Computed values

formula; space group; case; method; longest distance from Si to its first shell of neighbours [Å]; change in volume [%]
In₄SiO₈; C2/m; under 4 GPa pressure; r2SCAN; 1.696; -5.043